Computed values

At the PBEsol level, MgCo3O4 (Amm2, #38) (remark: not the ground state) shows a volume of the unit cell of 189.3 Å³ and a number of atoms in the cell of 16.

At the AM05 level, Fe2CoPb (F-43m, #216) shows a unit cell volume of 215.7 Å³ and a number of formula units Z of 4.